First-principles data

compound	symmetry	method	electron effective mass m* [m0]
La$_2$TiGeO$_7$	Cmc2$_1$, orthorhombic	r²SCAN	2.96
C14H10N4O6	P21/c	r2SCAN+rVV10	2.50
In3Ga4BN8	P3m1	r²SCAN	0.13
Ag2TiO3	C2/c	r²SCAN	1.10
FrK2At3	P-3m1	r2SCAN+rVV10	0.28
AgScS$_2$	P3m1, trigonal	PBEsol	0.82
Mg$_2$Al$_2$CdS$_6$	C2/m, monoclinic	PBEsol	0.36
AgCoPO$_4$	I$\bar{4}$, tetragonal	r2SCAN+U	0.50
C$_{22}$H$_{10}$N$_8$PtS$_8$	P$\bar{1}$, triclinic	r2SCAN+rVV10	11.00
CaS$_2$C$_2$O$_6$F$_6$	R$\bar{3}$, rhombohedral	SOGGA	0.95
Ca5Mg3C16	Fmmm	PBEsol	0.47
Rb$_2$CdCl$_2$F$_2$	I4/mmm, tetragonal	r2SCAN+rVV10	0.49